DFT results

## BaSrAg$_2$S$_2$F$_2$ (P4mm), conduction-band electrons
HSE06 + spin-orbit coupling results
Seebeck coefficient at 600 K (doping 1e+18 per cm³): -464 μV/K
Seebeck coefficient at 600 K (doping 1e+19 per cm³): -270 μV/K
Seebeck coefficient at 600 K (doping 1e+20 per cm³): -106 μV/K